Computed values

G0W0 from r2SCAN run on Zr2(AsO4)2(SO4) (space group Pc, monoclinic) finished: computed E_g^dir (G0W0, no excitonic effects) = 7.60 eV
G0W0 from r2SCAN run on Rb2Te3 (space group Pnma, orthorhombic) finished: computed E_g^dir (G0W0, no excitonic effects) = 1.91 eV